Mg2ZnP2 (space group P3m1), point defect P_i | r2SCAN with HSE06 band edges | transition level (+/-) above E_v: 0.72 eV | transition level (+/-) below E_c: 0.94 eV
4H-silicon carbide (space group P6_3mc), point defect Be_Si | HSE | acceptor level (0/-) above E_v: 0.35 eV | acceptor level (0/-) below E_c: 2.79 eV | double acceptor level (-/2-) above E_v: 1.13 eV | double acceptor level (-/2-) below E_c: 2.01 eV [experimental value: SiC (6H, P63mc): defect level above the valence band = 0.4 eV (for Be, acceptor, first level, thermal ionisation); SiC (phase not stated): defect level above the valence band = 0.42 eV (for Be, acceptor, first of two levels, simplified model analysis, Hall measurements), defect level above the valence band = 0.42 eV (for Be, Hall mobility, acceptor, one of two levels of double acceptor, simplified analysis, Hall measurements), defect level above the valence band = 0.6 eV (for Be, acceptor, second of two levels, simplified model analysis, Hall measurements)]
m-hafnium oxide, Ba_Hf–Mg_Hf | HSE (remark: the host may rearrange around Ba_Hf–Mg_Hf(-2)) | transition level (2-/4-) above E_v: 2.64 eV | transition level (2-/4-) below E_c: 3.04 eV
BaSrMgSi2O7 (space group P2_1), point defect Li_Sr | r2SCAN with HSE06 band edges (remark: further charges may be stable) | acceptor level (0/-) above E_v: 1.79 eV | acceptor level (0/-) below E_c: 4.51 eV
Zn2Ge2AsP3 (space group C2), point defect V_As | DD-RSH-CAM | acceptor level (0/-) above E_v: 0.67 eV | acceptor level (0/-) below E_c: 1.12 eV
zircon-type ScPO4 (space group I41/amd), Mg on Sc's site | r2SCAN with HSE06 band edges (remark: further charges may be stable) | acceptor level (0/-) above E_v: 1.01 eV | acceptor level (0/-) below E_c: 5.68 eV
GaAlSb2 (space group R3m), Si on Al's site | r2SCAN+rVV10 with HSE06 band edges | donor level (+/0) above E_v: 1.04 eV | donor level (+/0) below E_c: 0.01 eV
BaMgAsF (space group P4/nmm), point defect O_As | r2SCAN with HSE06 band edges | donor level (+/0) above E_v: 2.02 eV | donor level (+/0) below E_c: 0.18 eV